Simulation summary

1. GeCl2F (space group I4/mmm): MS-PBEl unit-cell volume 398.2 Å³, number of atoms in the cell 16, volume per atom 24.89 Å³
2. trigonal NbSiC2 (space group P3m1, #156): PET-OMat-S (machine-learned potential) unit-cell volume (Z = 3) 149.6 Å³
3. orthorhombic Co3Ni2GeSi4 (space group Amm2, #38): GAM unit-cell volume 212.9 Å³, number of formula units Z 2
4. tetragonal La4Pd3O8 (space group I4/mmm, #139): HSE06 unit-cell volume 437.7 Å³, number of atoms in the cell 30, volume per atom 14.59 Å³